{"compound": "monoclinic RbSbO2", "space_group": "C2/c", "method": "r²SCAN", "unit cell volume (Z = 4) [Å³]": 337.4, "volume per atom [Å³]": 21.09}
{"compound": "cubic Ni3PtAl4", "space_group": "Im-3m", "method": "LDA", "unit cell volume [Å³]": 194.8, "number of atoms in the cell": 16}
{"compound": "tetragonal Ca3Cu2O4Br2", "space_group": "I4/mmm", "method": "r2SCAN+D3(BJ)-ATM", "unit cell volume [Å³]": 346.9, "number of atoms in the cell": 22}
{"compound": "orthorhombic LiYZr2O6", "space_group": "Amm2", "method": "GGA-PBE", "unit cell volume [Å³]": 284.1, "number of atoms in the cell": 20}
{"compound": "orthorhombic LuAlLa6O2", "space_group": "Pmma", "method": "r²SCAN", "unit cell volume (Z = 2) [Å³]": 532.6, "volume per atom [Å³]": 26.63}
{"compound": "tetragonal W2AuAl", "space_group": "I4/mmm", "method": "LAK", "unit cell volume [Å³]": 129.9, "number of atoms in the cell": 8}
{"compound": "MgCaS2", "space_group": "R-3m", "method": "LDA", "unit cell volume (hexagonal axes) [Å³]": 230.2, "number of formula units Z": 3, "volume per atom [Å³]": 19.19}
{"compound": "tetragonal Fe3GaCd2", "space_group": "P4/mmm", "method": "r²SCAN", "unit cell volume [Å³]": 90.24, "number of atoms in the cell": 6, "volume per atom [Å³]": 15.04}
{"compound": "hexagonal MoRu", "space_group": "P-6m2", "method": "GGA-PBE", "unit cell volume (2 atoms) [Å³]": 29.46}
{"compound": "rhombohedral InGaSSe", "space_group": "R3m", "method": "rVV10", "unit cell volume (hexagonal axes, 24 atoms) [Å³]": 631.9}
{"compound": "FeCo3Ni3", "space_group": "P63/m", "method": "GGA-PBEsol", "unit cell volume (14 atoms) [Å³]": 146.4, "volume per atom [Å³]": 10.46}
{"compound": "Li2AuSb", "space_group": "F-43m", "method": "r2SCAN+rVV10", "unit cell volume [Å³]": 277.6, "number of atoms in the cell": 16}
{"compound": "YRu2Hg3", "space_group": "P6/mmm", "method": "HSE", "remark": "doubtful", "unit cell volume [Å³]": 125.3, "number of atoms in the cell": 6, "volume per atom [Å³]": 20.88}
{"compound": "NbO", "space_group": "Pm-3m", "method": "LDA", "unit cell volume (Z = 3) [Å³]": 71.32, "volume per atom [Å³]": 11.89}
{"compound": "orthorhombic Zn4SSe2Te", "space_group": "Pmm2", "method": "r²SCAN", "unit cell volume [Å³]": 186.2, "number of formula units Z": 1}
{"compound": "AlGaNP", "space_group": "P3m1", "method": "r2SCAN+D3(BJ)-ATM", "unit cell volume [Å³]": 61.41, "number of formula units Z": 1}
{"compound": "tetragonal GeS2", "space_group": "P4_2/nmc", "method": "rev-vdW-DF2", "unit cell volume (6 atoms) [Å³]": 133.4}
{"compound": "orthorhombic CdAc2O4", "space_group": "Fmmm", "method": "HSE", "unit cell volume [Å³]": 469.6, "number of formula units Z": 4, "volume per atom [Å³]": 16.77}
{"compound": "Cu2ZnSiTe4", "space_group": "I-4", "method": "r²SCAN", "unit cell volume (16 atoms) [Å³]": 425.9}
{"compound": "monoclinic Na3Ni2AlO6", "space_group": "C2/m", "method": "r2SCAN+U", "unit cell volume [Å³]": 232.6, "number of formula units Z": 2, "volume per atom [Å³]": 9.690}
{"compound": "MnPdAl2", "space_group": "P4/mmm", "method": "r²SCAN", "unit cell volume [Å³]": 56.60, "number of formula units Z": 1}
{"compound": "MnRhTe", "space_group": "F-43m", "method": "SevenNet-l3i5 (machine-learned potential)", "unit cell volume [Å³]": 235.2, "number of formula units Z": 4, "volume per atom [Å³]": 19.60}
{"compound": "orthorhombic Ga3BP3Sb", "space_group": "Amm2", "method": "r²SCAN", "unit cell volume (16 atoms) [Å³]": 315.8}
{"compound": "CsGeFI2", "space_group": "P4/mmm", "method": "r²SCAN", "unit cell volume [Å³]": 168.3, "number of atoms in the cell": 5}
{"compound": "orthorhombic HfTa3Si2", "space_group": "Fmm2", "method": "PET-OMat-S (machine-learned potential)", "unit cell volume (Z = 4) [Å³]": 401.1, "volume per atom [Å³]": 16.71}
{"compound": "orthorhombic FeCo7", "space_group": "Pmmm", "method": "r²SCAN", "unit cell volume [Å³]": 87.47, "number of formula units Z": 1}
{"compound": "Mg2Pd2Al", "space_group": "Immm", "method": "GGA-PBEsol", "unit cell volume [Å³]": 171.8, "number of atoms in the cell": 10}
{"compound": "As3N5", "space_group": "C2/c", "method": "GGA-PBEsol", "unit cell volume (32 atoms) [Å³]": 494.0}
{"compound": "tetragonal Hf4CrN4", "space_group": "I4/m", "method": "BEEF-vdW", "unit cell volume [Å³]": 218.4, "number of formula units Z": 2}
{"compound": "Ca2PtAu", "space_group": "Amm2", "method": "GGA-PBEsol", "unit cell volume (8 atoms) [Å³]": 185.7}
{"compound": "A15 Nb3Ga", "method": "PET-OMat-S (machine-learned potential)", "unit cell volume (Z = 2) [Å³]": 140.0}
{"compound": "orthorhombic TaV2Si6", "space_group": "C222", "method": "optB88-vdW", "unit cell volume [Å³]": 245.5, "number of atoms in the cell": 18}